* BaSrCa$_2$Se$_4$ (space group P2/m): r2SCAN+rVV10 and r2SCAN α$_h$ 1.93, hole polaron binding energy 54 meV, polaron mass for holes 0.85 m0, effective LO phonon energy ħω_LO 27 meV
* ErAgW$_2$O$_8$ (space group C2/m): r2SCAN α$_h$ 5.57, effective LO phonon energy ħω_LO 52 meV